First-principles data

With HSE06+SOC, we obtain for tetragonal Ga2SbP in P-4m2 an intrinsic thermopower at 600 K of -219 μV/K and an intrinsic thermopower at 900 K of -153 μV/K.
With HSE06+SOC, we obtain for orthorhombic BaIn2 in Imma an intrinsic Saa(300 K) of -8 μV/K, an intrinsic Saa(600 K) of -14 μV/K, an intrinsic Saa(900 K) of -15 μV/K, a Seebeck coefficient along b at zero doping and T = 300 K of 4 μV/K, a Seebeck coefficient along b at zero doping and T = 600 K of 9 μV/K and a Seebeck coefficient along b at zero doping and T = 900 K of 12 μV/K.
With r²SCAN+SOC, we obtain for orthorhombic BaYAgSe3 in Cmcm an intrinsic thermopower at 900 K of -133 μV/K.
Calculations on hexagonal YCuPb in P6_3mc with r²SCAN+SOC (remark: The undoped crystal's own electrons and holes change the coefficient by 10 μV/K or more up to 10²⁰ per cm³ at 300 K, up to 10²⁰ at 600 K and up to 10²¹ at 900 K, and the second set's often at heavier doping and lower temperature too. Those values, of which some even have their sign reversed, hang on the overlap, and on giving electrons and holes the same relaxation time. r2SCAN can close a real gap. HSE06 gives these bands no gap) yield an intrinsic thermopower at 300 K of -17 μV/K, an intrinsic thermopower at 600 K of -29 μV/K and an intrinsic thermopower at 900 K of -35 μV/K.
With r²SCAN+SOC, we obtain for monoclinic Sc4SeS5 in C2/m (remark: The undoped crystal's own electrons and holes change the coefficient by 10 μV/K or more up to 10¹⁹ per cm³ at 600 K and up to 10²⁰ at 900 K, and the second set's often at heavier doping and lower temperature too. Those values, of which some even have their sign reversed, hang on the gap, and on giving electrons and holes the same relaxation time. r2SCAN usually makes a gap too narrow. HSE06 gives these bands a gap of 0.95 eV) a Seebeck coefficient α (undoped, direction of maximum σ, T = 300 K) of -351 μV/K, a Seebeck coefficient α (undoped, direction of maximum σ, T = 600 K) of -274 μV/K, a Seebeck coefficient α (undoped, direction of maximum σ, T = 900 K) of -188 μV/K, a thermoelectric power of the undoped crystal along its second-best conducting axis at 300 K of -511 μV/K, a thermoelectric power of the undoped crystal along its second-best conducting axis at 600 K of -246 μV/K and a thermoelectric power of the undoped crystal along its second-best conducting axis at 900 K of -206 μV/K.
Calculations on trigonal SnAs4Se7 in P-3m1 with r²SCAN+SOC (remark: The undoped crystal's own electrons and holes change the coefficient by 10 μV/K or more up to 10¹⁸ per cm³ at 300 K, up to 10¹⁹ at 600 K and up to 10²⁰ at 900 K, and the second set's often at heavier doping and lower temperature too. Those values, of which some even have their sign reversed, hang on the gap, and on giving electrons and holes the same relaxation time. r2SCAN usually makes a gap too narrow. HSE06 gives these bands a gap of 0.42 eV) yield an intrinsic thermopower at 300 K of -182 μV/K and an intrinsic thermopower at 600 K of -83 μV/K.
Calculations on orthorhombic BaCaSn in Pnma with HSE06+SOC yield an intrinsic Saa(300 K) of 385 μV/K, an intrinsic Saa(600 K) of 114 μV/K, a Seebeck coefficient along b at zero doping and T = 300 K of -540 μV/K, a Seebeck coefficient along b at zero doping and T = 600 K of -320 μV/K and a Seebeck coefficient along b at zero doping and T = 900 K of -233 μV/K.
Calculations on Li3TbBi2 in P-3m1 with r²SCAN+SOC (remark: The undoped crystal's own electrons and holes change the coefficient by 10 μV/K or more up to 10²⁰ per cm³ at 300 K, up to 10²⁰ at 600 K and up to 10²⁰ at 900 K, and the second set's often at heavier doping and lower temperature too. Those values, of which some even have their sign reversed, hang on the overlap, and on giving electrons and holes the same relaxation time. r2SCAN can close a real gap. In the DFT code and without spin-orbit coupling, HSE06 gives these bands a gap of 0.02 eV) yield an intrinsic Saa(300 K) of -27 μV/K, an intrinsic Saa(600 K) of -43 μV/K, an intrinsic Saa(900 K) of -50 μV/K, a Sc (undoped, 300 K) of 2 μV/K, a Sc (undoped, 600 K) of 14 μV/K and a Sc (undoped, 900 K) of 30 μV/K.
With r²SCAN+SOC, we obtain for triclinic RuMo2Se4 in P-1 (remark: The undoped crystal's own electrons and holes change the coefficient by 10 μV/K or more up to 10¹⁸ per cm³ at 600 K and up to 10¹⁹ at 900 K, and the second set's often at heavier doping and lower temperature too. Those values, of which some even have their sign reversed, hang on the gap, and on giving electrons and holes the same relaxation time. r2SCAN usually makes a gap too narrow. HSE06 gives these bands a gap of 0.85 eV) an intrinsic thermopower at 300 K of -79 μV/K, an intrinsic thermopower at 600 K of -40 μV/K and an intrinsic thermopower at 900 K of -30 μV/K.
Calculations on orthorhombic SrMgSi in Pnma with r²SCAN+SOC (remark: The undoped crystal's own electrons and holes change the coefficient by 10 μV/K or more up to 10¹⁸ per cm³ at 300 K, up to 10¹⁹ at 600 K and up to 10²⁰ at 900 K, and the second set's often at heavier doping and lower temperature too. Those values, of which some even have their sign reversed, hang on the gap, and on giving electrons and holes the same relaxation time. r2SCAN usually makes a gap too narrow. HSE06 gives these bands a gap of 0.35 eV) yield an intrinsic thermopower at 300 K of -99 μV/K, an intrinsic thermopower at 600 K of -77 μV/K and an intrinsic thermopower at 900 K of -53 μV/K.
Calculations on orthorhombic NaLi3Si6 in Pnma with r²SCAN+SOC (remark: The undoped crystal's own electrons and holes change the coefficient by 10 μV/K or more up to 10¹⁸ per cm³ at 300 K, up to 10¹⁹ at 600 K and up to 10²⁰ at 900 K, and the second set's often at heavier doping and lower temperature too. Those values hang on the gap, and on giving electrons and holes the same relaxation time. r2SCAN usually makes a gap too narrow. HSE06 gives these bands a gap of 0.47 eV) yield a Sc (undoped, 300 K) of 62 μV/K and a Sc (undoped, 600 K) of 30 μV/K.
With HSE06+SOC, we obtain for tetragonal Ru2Si3 in P-4c2 an intrinsic Saa(600 K) of 107 μV/K, a Sc (undoped, 600 K) of 734 μV/K and a Sc (undoped, 900 K) of 520 μV/K.
Calculations on tetragonal LaZnPO in P4/nmm with HSE06+SOC yield an intrinsic Saa(900 K) of -279 μV/K and a Sc (undoped, 900 K) of -517 μV/K.
With HSE06+SOC, we obtain for Bi2Te3 in Fmm2 an intrinsic Saa(300 K) of -155 μV/K, an intrinsic Saa(600 K) of -98 μV/K, an intrinsic Saa(900 K) of -78 μV/K, a Seebeck coefficient along b at zero doping and T = 300 K of 453 μV/K, a Seebeck coefficient along b at zero doping and T = 600 K of 353 μV/K and a Seebeck coefficient along b at zero doping and T = 900 K of 274 μV/K.
With r²SCAN+SOC, we obtain for tetragonal Hg3CdS4 in I-42m (remark: The undoped crystal's own electrons and holes change the coefficient by 10 μV/K or more up to 10¹⁸ per cm³ at 300 K, up to 10¹⁹ at 600 K and up to 10²⁰ at 900 K, and the second set's often at heavier doping and lower temperature too. Those values, of which some even have their sign reversed, hang on the gap, and on giving electrons and holes the same relaxation time. r2SCAN usually makes a gap too narrow. HSE06 gives these bands a gap of 0.82 eV) an intrinsic Saa(300 K) of -262 μV/K, an intrinsic Saa(600 K) of -129 μV/K, an intrinsic Saa(900 K) of -90 μV/K, a Sc (undoped, 300 K) of -262 μV/K, a Sc (undoped, 600 K) of -130 μV/K and a Sc (undoped, 900 K) of -91 μV/K.
With r²SCAN+SOC, we obtain for spinel ZnSc2Se4 (remark: The undoped crystal's own electrons and holes change the coefficient by 10 μV/K or more up to 10¹⁸ per cm³ at 600 K and up to 10¹⁹ at 900 K, and the second set's often at heavier doping and lower temperature too. Those values, of which some even have their sign reversed, hang on the gap, and on giving electrons and holes the same relaxation time. r2SCAN usually makes a gap too narrow. HSE06 gives these bands a gap of 0.85 eV) an intrinsic thermopower at 300 K of -238 μV/K, an intrinsic thermopower at 600 K of -117 μV/K and an intrinsic thermopower at 900 K of -76 μV/K.
Calculations on monoclinic BaAg2SiTe2Se2 in C2 with r²SCAN+SOC (remark: The undoped crystal's own electrons and holes change the coefficient by 10 μV/K or more up to 10¹⁸ per cm³ at 600 K and up to 10¹⁹ at 900 K, and the second set's often at heavier doping and lower temperature too. Those values hang on the gap, and on giving electrons and holes the same relaxation time. r2SCAN usually makes a gap too narrow. HSE06 gives these bands a gap of 0.93 eV) yield an intrinsic thermopower at 300 K of 92 μV/K, an intrinsic thermopower at 600 K of 52 μV/K and an intrinsic thermopower at 900 K of 42 μV/K.
With HSE06+SOC, we obtain for Sb3SeS3 in P-1 a Seebeck coefficient α (undoped, direction of maximum σ, T = 300 K) of -4 μV/K, a Seebeck coefficient α (undoped, direction of maximum σ, T = 600 K) of -7 μV/K, a Seebeck coefficient α (undoped, direction of maximum σ, T = 900 K) of -10 μV/K, a thermoelectric power of the undoped crystal along its second-best conducting axis at 300 K of 27 μV/K, a thermoelectric power of the undoped crystal along its second-best conducting axis at 600 K of 48 μV/K and a thermoelectric power of the undoped crystal along its second-best conducting axis at 900 K of 61 μV/K.
With r²SCAN+SOC, we obtain for monoclinic AgAuTe4 in P2/c (remark: The undoped crystal's own electrons and holes change the coefficient by 10 μV/K or more up to 10²⁰ per cm³ at 300 K, up to 10²⁰ at 600 K and up to 10²⁰ at 900 K, and the second set's often at heavier doping and lower temperature too. Those values, of which some even have their sign reversed, hang on the overlap, and on giving electrons and holes the same relaxation time. r2SCAN can close a real gap. HSE06 gives these bands a gap of 0.05 eV) a Seebeck coefficient α (undoped, direction of maximum σ, T = 300 K) of -21 μV/K, a Seebeck coefficient α (undoped, direction of maximum σ, T = 600 K) of -33 μV/K, a Seebeck coefficient α (undoped, direction of maximum σ, T = 900 K) of -29 μV/K, a thermoelectric power of the undoped crystal along its second-best conducting axis at 300 K of 23 μV/K, a thermoelectric power of the undoped crystal along its second-best conducting axis at 600 K of 11 μV/K and a thermoelectric power of the undoped crystal along its second-best conducting axis at 900 K of -1 μV/K.
With r²SCAN+SOC, we obtain for hexagonal ZnIn2S4 in P-3m1 (remark: The undoped crystal's own electrons and holes change the coefficient by 10 μV/K or more up to 10¹⁹ per cm³ at 600 K and up to 10²⁰ at 900 K, and the second set's often at heavier doping and lower temperature too. Those values, of which some even have their sign reversed, hang on the gap, and on giving electrons and holes the same relaxation time. r2SCAN usually makes a gap too narrow. HSE06 gives these bands a gap of 1.00 eV) an intrinsic Saa(300 K) of -678 μV/K, an intrinsic Saa(600 K) of -346 μV/K and an intrinsic Saa(900 K) of -229 μV/K.
With HSE06+SOC, we obtain for orthorhombic BaSi2 in Pnma an intrinsic Saa(600 K) of 610 μV/K, an intrinsic Saa(900 K) of 396 μV/K, a Seebeck coefficient along b at zero doping and T = 600 K of -386 μV/K, a Seebeck coefficient along b at zero doping and T = 900 K of -463 μV/K, a Sc (undoped, 600 K) of -238 μV/K and a Sc (undoped, 900 K) of -289 μV/K.
Calculations on monoclinic AlTaS4 in P2/m with HSE06+SOC yield an intrinsic thermopower at 300 K of -330 μV/K, an intrinsic thermopower at 600 K of -223 μV/K and an intrinsic thermopower at 900 K of -164 μV/K.
Calculations on monoclinic BiTe2 in C2/m with HSE06+SOC yield a Seebeck coefficient α (undoped, direction of maximum σ, T = 300 K) of -138 μV/K, a Seebeck coefficient α (undoped, direction of maximum σ, T = 600 K) of -81 μV/K, a Seebeck coefficient α (undoped, direction of maximum σ, T = 900 K) of -46 μV/K, a thermoelectric power of the undoped crystal along its second-best conducting axis at 300 K of 122 μV/K, a thermoelectric power of the undoped crystal along its second-best conducting axis at 600 K of 91 μV/K and a thermoelectric power of the undoped crystal along its second-best conducting axis at 900 K of 88 μV/K.
With HSE06+SOC, we obtain for tetragonal Bi2O2Te in I4/mmm an intrinsic thermopower at 300 K of -3 μV/K, an intrinsic thermopower at 600 K of -13 μV/K and an intrinsic thermopower at 900 K of -21 μV/K.